Calculated properties

formula, space group, system, method, remark, result, experiment
As2 C2 Ca1, P-1, -, r2SCAN, -, calculated density 3.98 g/cm^3; decomposition energy ΔE_d (compound minus competing phases) 65 meV atom⁻¹; cohesive energy 5.07 eV per atom; DOS at the Fermi level 0.11 per eV per atom, -
O8 Pb2 Sn3, C2/m, -, r2SCAN, -, calculated density 7.310 g/cm^3; average nearest-neighbour interatomic distance 2.113 Å; unit cell dimension a 12.52 Å; cell length b 6.362 Å; lattice parameter c 5.454 Å; lattice angle β of the conventional cell 110.0 deg, -
Cl4 Cs2 Hg1, P21212, -, r²SCAN+rVV10, -, calculated density 4.04 g/cm^3; decomposition energy ΔE_d (compound minus competing phases) 46 meV atom⁻¹; cohesive energy 2.78 eV per atom, -
Ga1 Ti3 Zn2, P4/mmm, -, r²SCAN+rVV10, -, calculated density 6.24 g/cm^3; decomposition energy ΔE_d (compound minus competing phases) 32 meV atom⁻¹; cohesive energy 3.88 eV per atom; DOS at the Fermi level 0.41 per eV per atom, -
CsTa3O6, P63/mcm, -, r2SCAN, -, calculated density 7.47 g/cm^3; decomposition energy ΔE_d (compound minus competing phases) 146 meV atom⁻¹; cohesive energy 6.79 eV per atom, -
CaNi2Al, Fm-3m, -, r2SCAN, -, calculated density 5.06 g/cm^3; decomposition energy ΔE_d (compound minus competing phases) 291 meV atom⁻¹; cohesive energy 3.85 eV per atom; DOS at the Fermi level 0.68 per eV per atom, -
Cr1 Fe1 Ir2, Pmm2, 1 + 1 superlattice, PBEsol, -, calculated density 16.54 g/cm^3; average nearest-neighbour interatomic distance 2.529 Å; unit cell dimension a 2.644 Å; cell length b 4.127 Å; lattice parameter c 4.530 Å; average distance between Cr and its 12 nearest neighbours 2.591 Å, -
La6 O12 Sb1, R-3, -, r2SCAN, -, calculated density 6.20 g/cm^3, -
In3 P1 S3, Pmn21, -, LAK, -, calculated density 4.00 g/cm^3, In3 P1 S3 (cubic): density 4.99 g/cm³
Ca4Ga6O13, I-43m, -, HSE06, -, calculated density 3.582 g/cm^3; average nearest-neighbour interatomic distance 1.932 Å; unit cell dimension a 9.001 Å; mean bond length between the Ga site and its 4 nearest neighbours 1.839 Å, -
BaSr2Mn4Hg2As4, Cmmm, -, r2SCAN, -, calculated density 6.42 g/cm^3; cohesive energy 3.21 eV per atom; DOS at the Fermi level 0.26 per eV per atom, -
Ca1 Cd4 O5, I4/m, -, r2SCAN, -, calculated density 7.20 g/cm^3; decomposition energy ΔE_d (compound minus competing phases) -1 meV atom⁻¹; cohesive energy 3.72 eV per atom, -
ScCuAl, Amm2, -, r2SCAN, -, calculated density 4.63 g/cm^3; decomposition energy ΔE_d (compound minus competing phases) 47 meV atom⁻¹; cohesive energy 4.28 eV per atom; DOS at the Fermi level 0.70 per eV per atom, -
MnAs2Te4, R-3m, -, r²SCAN+rVV10, -, calculated density 5.92 g/cm^3; decomposition energy ΔE_d (compound minus competing phases) 55 meV atom⁻¹; cohesive energy 2.92 eV per atom, -
Ga2 Ge1 Hf6, P4/mmm, -, r2SCAN, -, calculated density 10.93 g/cm^3; average nearest-neighbour interatomic distance 2.719 Å; unit cell dimension a 4.840 Å; lattice parameter c 8.326 Å; mean bond length between the Ge site and its 6 nearest neighbours 2.453 Å, -
"amorphous Si–Sb–Te–Se (7 at.% Si, 18 at.% Sb, 70 at.% Te and 5 at.% Se)", -, -, r²SCAN+rVV10, a learned potential made the glass, mass density (ρ) 5.497 g/cm^3; Young's modulus of elasticity 19.098 GPa; mean number of nearest neighbours 2.477; bond length averaged over all bonds 2.780 Å; energy of formation from the elements 0.019 eV per atom, -
Ca2 O4 Sn1, Cmce, -, r2SCAN, -, calculated density 4.60 g/cm^3, -
Nb4Rh4AsP3, Pm, -, r2SCAN, -, calculated density 9.079 g/cm^3; average nearest-neighbour interatomic distance 2.436 Å; unit cell dimension a 6.381 Å; cell length b 3.774 Å; lattice parameter c 7.223 Å; lattice angle β of the conventional cell 90.02 deg, -
"amorphous Ge–Sb–Se–S (5 at.% Ge, 20 at.% Sb, 58 at.% Se and 17 at.% S)", -, -, r²SCAN+rVV10, -, mass density (ρ) 4.462 g/cm^3; bond length averaged over all bonds 2.480 Å; energy of formation from the elements -0.084 eV per atom, -
C5 Li1 O2 Ti6, R-3m, -, r2SCAN, -, calculated density 4.64 g/cm^3; decomposition energy ΔE_d (compound minus competing phases) 3 meV atom⁻¹; cohesive energy 6.79 eV per atom; DOS at the Fermi level 0.17 per eV per atom, -
PrW4Si2, Cmmm, -, r2SCAN, -, calculated density 11.89 g/cm^3; DOS at the Fermi level 0.887 per eV per atom, -
C2 Pb1 Si1, I-42d, -, r2SCAN, -, calculated density 7.84 g/cm^3; decomposition energy ΔE_d (compound minus competing phases) 759 meV atom⁻¹; cohesive energy 5.07 eV per atom, -
"Zr–Ni–Cu–Si glass (54 at.% Zr, 21 at.% Ni, 17 at.% Cu and 8 at.% Si)", -, -, r2SCAN, a learned potential made the glass, mass density (ρ) 7.00 g/cm^3, -
Al2 La1 Zn9, I41/amd, -, LDA, -, calculated density 7.04 g/cm^3; decomposition energy ΔE_d (compound minus competing phases) 24 meV atom⁻¹; DOS at the Fermi level 0.22 per eV per atom, -